InAl(BO3)2 (R-3) was studied in r2SCAN, where its bulk modulus divided by modulus of rigidity equals 1.86, its longitudinal wave velocity equals 8.50 km/s, its transverse wave speed cT equals 4.75 km/s, its mean sound velocity vm equals 5.29 km/s, its T_Debye equals 754 K and its κL,min equals 2.3 W/m-K.

Within r2SCAN+rVV10, Sr2Ag2BiP (P3m1) (remark: metallic, and in good metals electrons carry most of the heat) is found to have a bulk modulus divided by modulus of rigidity of 1.65, a longitudinal wave velocity of 3.65 km/s, a transverse wave speed cT of 2.12 km/s, a mean sound velocity vm of 2.35 km/s, a T_Debye of 235 K and a κL,min of 0.50 W/m-K.

C7H13ClOPdS (P-1) was studied in r2SCAN+rVV10, where its bulk modulus divided by modulus of rigidity equals 1.89, its longitudinal wave velocity equals 3.37 km/s, its transverse wave speed cT equals 1.88 km/s, its mean sound velocity vm equals 2.09 km/s, its T_Debye equals 295 K and its κL,min equals 0.89 W/m-K.

Fe2NbSi (Fm-3m) was studied in r2SCAN (remark: metallic, and in good metals electrons carry most of the heat), where its bulk modulus divided by modulus of rigidity equals 1.87, its longitudinal wave velocity equals 6.62 km/s, its transverse wave speed cT equals 3.70 km/s, its mean sound velocity vm equals 4.12 km/s, its T_Debye equals 527 K and its κL,min equals 1.4 W/m-K.

CuAl2Se3S (P1) was studied in r2SCAN, where its bulk modulus divided by modulus of rigidity equals 2.43, its longitudinal wave velocity equals 3.96 km/s, its transverse wave speed cT equals 2.04 km/s, its mean sound velocity vm equals 2.28 km/s, its T_Debye equals 239 K and its κL,min equals 0.55 W/m-K.

Sc2RhPt (P4/mmm) was studied in r2SCAN (remark: metallic, and in good metals electrons carry most of the heat), where its bulk modulus divided by modulus of rigidity equals 3.53, its longitudinal wave velocity equals 4.70 km/s, its transverse wave speed cT equals 2.13 km/s, its mean sound velocity vm equals 2.40 km/s, its T_Debye equals 278 K and its κL,min equals 0.75 W/m-K.

SnO(SO4) (C2/c) was studied in r2SCAN, where its bulk modulus divided by modulus of rigidity equals 2.08, its longitudinal wave velocity equals 5.15 km/s, its transverse wave speed cT equals 2.79 km/s, its mean sound velocity vm equals 3.11 km/s, its T_Debye equals 392 K and its κL,min equals 1.1 W/m-K.

Within r2SCAN+rVV10, SnP2Se6 (R3) is found to have a bulk modulus divided by modulus of rigidity of 1.42, a longitudinal wave velocity of 3.02 km/s, a transverse wave speed cT of 1.82 km/s, a mean sound velocity vm of 2.01 km/s, a T_Debye of 202 K and a κL,min of 0.42 W/m-K.